Tl4CrMoCl8 (P4mm) by r2SCAN+U+rVV10 => cell volume (Z = 1) 399.6 Å³
BaLu2O4 (Fd-3m) by r2SCAN => cell volume (Z = 8) 937.4 Å³
monoclinic CaLaFeWO$_{6}$ (Pc, no. 7) by r2SCAN+U => cell volume 250.0 Å³, number of formula units Z 2
trigonal TaV$_{3}$Zn$_{2}$C$_{2}$ (P3m1, no. 156) by MACE-MPA-0 (machine-learned potential) => cell volume (8 atoms) 103.0 Å³, volume per atom 12.88 Å³
monoclinic Y$_{2}$Ta$_{3}$Si$_{4}$ (P2$_{1}$/c, no. 14) by r2SCAN => cell volume 319.7 Å³, number of atoms in the cell 18
YPd2In3 (Immm) by r2SCAN => cell volume 516.2 Å³, number of formula units Z 4, volume per atom 21.51 Å³
CaLaNi4 (F-43m) by r2SCAN => cell volume (24 atoms) 374.4 Å³
tetragonal AlNbO$_{4}$ (P$\bar{4}$m2, no. 115) by SevenNet-0 (machine-learned potential) => cell volume (Z = 1) 60.32 Å³, volume per atom 10.05 Å³
tetragonal MoNi$_{6}$Zn (P4/mmm, no. 123) by r2SCAN => cell volume (8 atoms) 89.95 Å³
cubic Fe (Fm$\bar{3}$m, no. 225) by PET-OMat-S (machine-learned potential) => cell volume 41.30 Å³, number of atoms in the cell 4
Ca3SeC3 (P-6m2) by HSE06 => cell volume 133.2 Å³, number of formula units Z 1
orthorhombic Nb$_{2}$Ni (Fmmm, no. 69) by mBEEF => cell volume (12 atoms) 181.0 Å³